Simulation summary

With DFT-LDA, we obtain for HgTe in P3221 a unit cell volume (Z = 3) of 173.9 Å³ and a volume per atom of 28.98 Å³.
With r²SCAN, we obtain for AlNi5Nb2 in Pmmm a conventional cell volume (Z = 1) of 102.5 Å³ and a volume per atom of 12.81 Å³.
Calculations on BaCN2 in R-3m with PET-OMAD-S (machine-learned potential) yield a unit cell volume (hexagonal axes) of 240.6 Å³ and a number of formula units Z of 3.
With PET-MAD-S 1.6 (machine-learned potential), we obtain for SnTiS4 in P21/c a conventional cell volume (Z = 2) of 232.7 Å³.